DFT results

The (11-21) surface plane of lanthanum iridium germanide LaIr₃Ge₂ in #191 (terminated by Ir over LaIr₂Ge₂ and, on the other side, terminated by LaIr₂Ge₂ over Ir) was studied in r2SCAN, where its surface energy γ̄ (mean of top and bottom surfaces) equals 1.44 J m-2 and its isotropic part of the mean tensile surface stress equals 2.5 N/m.

Within r2SCAN+rVV10, the (001) surface plane of Ba₂TeSe₅ in #8 (terminated by Se over Ba and, on the other side, terminated by BaSe₂ over Te) is found to have a surface energy γ̄ (mean of top and bottom surfaces) of 0.37 J m-2 and an isotropic part of the mean tensile surface stress of 0.5 N/m.

The (100) surface plane of molybdenum chromium boride Mo₂CrB₂ in #127 (terminated by Cr over B and, on the other side, terminated by B over Mo) was studied in r2SCAN, where its surface energy γ̄ (mean of top and bottom surfaces) equals 3.27 J m-2 and its isotropic part of the mean tensile surface stress equals 3.1 N/m.

The (10-10) surface plane of lanthanum cobalt aluminum sulfide La₃CoAlS₇ in #173 (terminated by S over 2 Co and, on the other side, terminated by S over LaS) was studied in r2SCAN, where its surface energy γ̄ (mean of top and bottom surfaces) equals 0.77 J m-2, its occupied surface-state level above the bulk VBM equals 0.45 eV and its isotropic part of the mean tensile surface stress equals 0.4 N/m.

Within r2SCAN, the (100) surface plane of cubic SrMn₇O₁₂ (terminated by SrMn₃O₄ over 4 O and, on the other side, terminated by 4 O over 4 Mn) is found to have a surface energy γ̄ (mean of top and bottom surfaces) of 1.53 J m-2 and an isotropic part of the mean tensile surface stress of 2.0 N/m.

Within r2SCAN, the (100) surface of V6CoGa in Pm-3 (ending in V2Ga over V and, on the other side, ending in V over V2Co) is found to have a surface energy γ̄ (mean of top and bottom surfaces) of 2.67 J m-2 and an isotropic part of the mean tensile surface stress of 3.2 N/m.

The (111) surface plane of Ru-Rh-Zn-Sn compound RuRhZnSn in #216 (terminated by a half-occupied layer of Rh over Zn and, on the other side, terminated by a half-occupied layer of Rh over Sn) was studied in r2SCAN, where its surface energy γ̄ (mean of top and bottom surfaces) equals 2.04 J m-2 and its isotropic part of the mean tensile surface stress equals 2.2 N/m.

Within r2SCAN, the (013) surface plane of barium strontium iron oxide BaSr₂FeO₅ in #71 (terminated by FeO over O and, on the other side, terminated by O over SrO) is found to have a surface energy γ̄ (mean of top and bottom surfaces) of 0.88 J m-2 and an isotropic part of the mean tensile surface stress of 0.0 N/m.